Calculations on rocksalt tantalum monocarbide with PBEsol yield an ωln of 22.9 meV, a London penetration depth λL in the clean limit of 31 nm, a clean-limit coherence length of 100 nm, a relative spread of the superconducting gap Δk across the Fermi surface of 26 % and an electron–phonon coupling constant times mean square phonon energy of 1182 meV².